Calculated properties

Mg2Gd (#227) was studied in GGA-PBEsol, where its cell length a equals 8.507 angstrom, its density ρ equals 4.441 g cm⁻³ and its average nearest-neighbor distance equals 3.181 angstrom. Experimentally, it has a = 8.576 Å (Cu2Mg type).

Within r²SCAN, Ga substituting for Si in YRe4Si2 (P42/mnm) (1 in 8) is found to have a cell length a of 7.347 angstrom, a lattice constant c of 4.159 angstrom, an avg. dopant–NN distance (6 neighbors) of 2.563 angstrom and a relative change in volume per atom of 0.482 %.

Within GGA-PBEsol, B1 CeN is found to have a cell length a of 4.989 angstrom. Measurements on CeN (Fm-3m) find a = 5.02 Å (NaCl type).

Fe substituting for Pt in PtNiAl3 (P3m1) (1 in 6) was studied in r²SCAN, where its cell length a equals 4.095 angstrom, its lattice constant c equals 5.018 angstrom, its avg. dopant–NN distance (11 neighbors) equals 2.543 angstrom and its relative change in volume per atom equals -1.311 %.

Al2AsSb (#31) (under 3 GPa pressure) was studied in r²SCAN, where its cell length a equals 4.121 angstrom, its length of lattice vector b equals 7.151 angstrom, its lattice constant c equals 6.773 angstrom, its density ρ equals 4.171 g cm⁻³, its average nearest-neighbor distance equals 2.481 angstrom and its shortest center-to-vertex distance in the Sb coordination polyhedron equals 2.596 angstrom.

InSnO3 (#162) (under biaxial strain of -1.6% in the (0001) plane) was studied in r²SCAN, where its cell length a equals 5.402 angstrom, its lattice constant c equals 6.698 angstrom, its density ρ equals 5.523 g cm⁻³, its average nearest-neighbor distance equals 2.012 angstrom, its shortest center-to-vertex distance in the O coordination polyhedron equals 1.977 angstrom and its distance from oxygen to the furthest atom in its first coordination sphere equals 2.153 angstrom.

Within r²SCAN, TiMo3C2N2 (#156) is found to have a cell length a of 2.892 angstrom and a lattice constant c of 11.25 angstrom.